At the rev-vdW-DF2 level, BN (space group Fmm2) (biaxially strained by -0.5% in the (010) plane) shows a longest center-to-vertex distance in the N coordination polyhedron of 1.443 angstrom and a lattice strain perpendicular to the (010) planes of -0.038 %.